compound; symmetry; functional; result
cubic MoC; -; DFT (r2SCAN); "volume of the unit cell 83.16 Å³; number of formula units Z 4; volume per atom 10.39 Å³"
MnP-type NiGe; -; DFT (r2SCAN); volume of the unit cell (Z = 4) 106.2 Å³
RbMn2I5; C2; DFT (r2SCAN); "volume of the unit cell 703.7 Å³; number of formula units Z 2"
BiLuLi₂S₄; C2/m, no. 12; LAK; "volume of the unit cell (Z = 2) 339.6 Å³; volume per atom 21.23 Å³"
YAuH₄; Cmmm, no. 65; rev-vdW-DF2; volume of the unit cell (Z = 2) 130.2 Å³
Al₃RhCa₂; P6₃/mmc, no. 194; DFT (r2SCAN); volume of the unit cell (12 atoms) 236.3 Å³
orthorhombic perovskite TiMgO₃; Pnma, no. 62; hybrid DFT (HSE06); volume of the unit cell (20 atoms) 195.2 Å³
YNaTe₄O₁₀; P4₂/nbc, no. 133; RPBE; "volume of the unit cell (64 atoms) 1197 Å³; volume per atom 18.71 Å³"
Al₅Nb; R32, no. 155; DFT (LDA); "volume of the unit cell (hexagonal axes, Z = 3) 283.6 Å³; volume per atom 15.76 Å³"
Zn₃CuBa₂Ge₄; P4̄m2, no. 115; DFT (r2SCAN); volume of the unit cell (10 atoms) 211.8 Å³
SrZrO3; P4mm; DFT-PBE; volume of the unit cell (Z = 1) 73.21 Å³
Au₂MgC₂; P3̄m1, no. 164; PET-OMat-S (machine-learned potential); volume of the unit cell (5 atoms) 71.62 Å³
AlMoO3(PO4); P21/c; r2SCAN+rVV10; "volume of the unit cell (40 atoms) 485.2 Å³; volume per atom 12.13 Å³"
RuO2; Pa-3; DFT (r2SCAN); "volume of the unit cell (Z = 4) 113.7 Å³; volume per atom 9.471 Å³"
CuCo₉; Amm2, no. 38; MACE-MPA-0 (machine-learned potential); volume of the unit cell (Z = 2) 219.5 Å³
ε-Ti₂N; -; DFT-PBEsol; "volume of the unit cell 72.26 Å³; number of formula units Z 2"